Simulation summary

| crystal | symmetry | method | mass per unit volume [g/cm³] | cohesive energy per atom [eV per atom] | D(E_F) [per eV per atom] |
|---|---|---|---|---|---|
| ordered Zr0.5Ti1.5Mn3Si | P3m1, No. 156 | r2SCAN | 6.09 | 4.41 | 0.59 |